Computed values

CrB-type YSi (Cmcm), (010) facet; r²SCAN; adsorption energy of whole N2 in r2SCAN -0.81 eV
Al7Pt4Ca3 (Immm), (001) facet; r²SCAN; adsorption energy of whole N2 in r2SCAN -0.22 eV
Co2TiScSi2 (Pmn21), (011) facet; r²SCAN; adsorption energy of whole N2 in r2SCAN -1.27 eV